Calculated properties

At the HSE06 level, a substitutional F impurity at the O site neighboring a substitutional Al impurity at the Si site in zircon-type ZrSiO4 shows a transition level above valence band (+1/0) of 0.20 eV, a transition level below conduction band (+1/0) of 6.26 eV, a transition level above valence band (0/-1) of 6.11 eV and a transition level below conduction band (0/-1) of 0.34 eV. According to PBE0, a substitutional Ge impurity at the Y site neighboring a substitutional Ge impurity at the Y site in bixbyite Y2O3 (remark: some electrons of Ge_Y–Ge_Y(-4) may be the host's own; the host may rearrange around Ge_Y–Ge_Y(-4)) has a transition level above valence band (-2/-4) of 5.60 eV. At the HSE06 level, a substitutional N impurity at the Te site in ordered ZnTe0.5Se0.5 in No. 122 shows a transition level above valence band (0/-1) of 0.06 eV and a transition level below conduction band (0/-1) of 2.23 eV. According to HSE06, a substitutional Cl impurity at the O site in K2Zn(H2P2O7)2·2H2O in No. 2 (2i Wyckoff site with reduced coordinates (0.05, 0.21, 0.77)) has a transition level above valence band (+1/-1) of 4.32 eV and a transition level below conduction band (+1/-1) of 2.82 eV. According to r²SCAN with HSE06 band edges, a substitutional F impurity at the S site in CuGeAsS in No. 160 has a transition level above valence band (+1/0) of 0.37 eV and a transition level below conduction band (+1/0) of 0.02 eV. At the HSE06 level, a substitutional Tl impurity at the Pb site in Pb2ZrTiO6 in No. 160 (Wyckoff position 3a (0, 0, 0)) shows a transition level above valence band (+1/-1) of 0.84 eV and a transition level below conduction band (+1/-1) of 3.06 eV. According to r²SCAN with HSE06 band edges, a native O interstitial in Li2GeO3 in No. 36 has a transition level above valence band (-1/-2) of 3.57 eV and a transition level below conduction band (-1/-2) of 2.10 eV. At the HSE06 level, a substitutional Ge impurity at the Al site neighboring a substitutional Cl impurity at the O site in corundum (Al2O3) shows a transition level above valence band (+2/0) of 4.71 eV, a transition level below conduction band (+2/0) of 3.40 eV, a transition level above valence band (0/-1) of 7.00 eV, a transition level below conduction band (0/-1) of 1.11 eV, a transition level above valence band (-1/-2) of 7.55 eV and a transition level below conduction band (-1/-2) of 0.55 eV. According to HSE06, a substitutional F impurity at the O site in Ag2W2O7 in No. 2 (2i Wyckoff site with reduced coordinates (0.17, 0.51, 0.7)) (remark: further charges may be stable) has a transition level above valence band (+1/0) of 2.27 eV and a transition level below conduction band (+1/0) of 0.59 eV. According to r²SCAN with HSE06 band edges, a substitutional Ga impurity at the Ge site in GeAs2O4 in No. 14 has a transition level above valence band (+1/0) of 1.54 eV, a transition level below conduction band (+1/0) of 2.44 eV, a transition level above valence band (0/-1) of 1.74 eV and a transition level below conduction band (0/-1) of 2.24 eV. According to DD-RSH-CAM, a substitutional Ga impurity at the Ge site in alpha-GeTe in No. 160 has a transition level above valence band (0/-1) of 0.00 eV and a transition level below conduction band (0/-1) of 0.56 eV. According to r²SCAN+rVV10 with HSE06 band edges, Fe on Li's site in Li2Ba2SbAs in P-6m2 (site 1d at 1/3 2/3 0.5) has a transition level above valence band (+1/0) of 0.64 eV and a transition level below conduction band (+1/0) of 0.70 eV. At the r²SCAN+rVV10 with HSE06 band edges level, P on Se's site in InSiSe3 in C2/m (site 4i at 0.31 0 0.39) (remark: further charges may be stable) shows a transition level above valence band (+1/-1) of 0.10 eV and a transition level below conduction band (+1/-1) of 1.15 eV. According to HSE06, a substitutional Sn impurity at the Sb site in stibnite (Sb2S3) (direct coordinates 0.35 0.25 0.97, Wyckoff symbol 4c) has a transition level above valence band (+1/-1) of 0.68 eV and a transition level below conduction band (+1/-1) of 1.15 eV. At the r²SCAN+rVV10 with HSE06 band edges level, a substitutional Zn impurity at the In site in C3H3InO6 in No. 173 (remark: further charges may be stable) shows a transition level above valence band (0/-1) of 2.24 eV and a transition level below conduction band (0/-1) of 4.56 eV. According to r²SCAN with HSE06 band edges, Nb on Hf's site in Ba2HfTiO6 in P4mm has a transition level above valence band (0/-1) of 3.66 eV.